Nb2GaC (niobium gallium carbide) (R-3m, No. 166) was studied in SCAN, where its conventional cell volume (hexagonal axes) equals 175.5 Å³ and its number of atoms in the cell equals 12.
BaYAgTe3 (barium yttrium silver telluride) (Cmcm, No. 63) was studied in r2SCAN meta-GGA, where its conventional cell volume equals 787.2 Å³ and its number of formula units Z equals 4.
Within DFT (PBEsol), ordered Mg0.75Hg0.25Se (Pm, No. 6) is found to have a conventional cell volume of 214.5 Å³, a number of atoms in the cell of 8 and a volume per atom of 26.82 Å³.
Sc4YN5 (scandium yttrium nitride) (I4/m, No. 87) was studied in MACE-MPA-0 (machine-learned potential), where its conventional cell volume equals 244.9 Å³, its number of atoms in the cell equals 20 and its volume per atom equals 12.24 Å³.